Calculations on Y₃Cu₄Si₂ in No. 189 with r2SCAN yield an Y 4d contribution to N(E_F) in states per eV per Y atom of 0.71, a Cu 3d contribution to N(E_F) in states per eV per Cu atom of 0.13 and a Si 3p contribution to N(E_F) in states per eV per Si atom of 0.31.
With HSE06, we obtain for Mg3PtZn3Ge2 in P-62m a lowest optical phonon frequency at Γ (imaginary shown as negative) of 87.60 cm⁻¹.
With r2SCAN+U, we obtain for In₆PuO₁₂ in No. 148 a saturation magnetization of 0.096 T.
With r2SCAN, we obtain for Sc5PtCu2 in I4/mcm a ΔH_f of -0.5 eV/atom.
With r2SCAN, we obtain for AgMgGaTe₃ in No. 9 a density of 5.09 g/cc, an energy above the convex hull of competing phases of 23 meV atom⁻¹ and an atomisation energy per atom of 2.93 eV/atom.
Calculations on Cu₅Au₆As in No. 71 with r2SCAN yield a DOS at the Fermi level (SOC included) of 0.29 per eV per atom.
With HSE06, we obtain for Sr₆AsN in No. 12 (-3% uniaxial strain along [100]) a lowest optical phonon frequency at Γ (imaginary shown as negative) of 51.82 cm⁻¹.
With r2SCAN, we obtain for Ta₃As in No. 82 a colour parameter L* of 78, a CIELAB a* (+ red, − green) of 1, a yellowness (b*) of 1 and a CIELAB chroma of 1.
With r2SCAN, we obtain for Ru₂Be₁₇ in No. 166 a magnetic moment per atom of 0.0 μB per atom.
With r2SCAN+rVV10, we obtain for C₁₈H₁₄Cl₂N₂O₂ in No. 2 a cell volume per atom of 10 Å³/atom.
Calculations on NaMnBrCl₂ in No. 63 with r2SCAN+U yield a maximum sphere-projected spin moment of 4.51 μ_B, a splitting between spin-up and spin-down bands averaged over the top 1 eV of filled states of 0.012 eV, an average spin splitting in the lowest 1 eV of unoccupied states of 0.010 eV and an energy of the most stable non-altermagnetic spin configuration with respect to the most stable altermagnetic one of 0.1 meV per magnetic atom.
With r2SCAN+rVV10, we obtain for K₂MnZr₂Se₆ in No. 12 an energy separation to the next valence band of the same spin of 0.05 eV.
Calculations on the (01-15) surface of Bi8Se3 in R-3m with r2SCAN+rVV10 yield a vacuum work function of 4.1 eV.
With r2SCAN, we obtain for the (100) surface plane of monoclinic barium iridate in No. 12 (outermost layer Ba, subsurface O) a surface energy per unit area of 0.8 J/m^2.
Calculations on Cd₅HgS₃Te₃ in No. 8 (+1.6% biaxial strain in the (001) plane, other dimensions held) with HSE06 yield a calculated E_g^dir of 1.075 eV and a mean in-plane normal stress in the tension-positive convention of 1.596 GPa.
Calculations on La6Ge2NS in P21/c with r2SCAN+rVV10 yield a N quadrupolar coupling magnitude of 0.356 MHz, a highest nuclear quadrupole resonance frequency of nitrogen of 0.354 MHz, an electric field gradient V_zz at S of -1.27 ×10²¹ V/m², an electric field gradient asymmetry η at the sulfur nucleus of 0.81, a S quadrupolar coupling magnitude of 2.14 MHz and a highest nuclear quadrupole resonance frequency of sulfur of 1.18 MHz.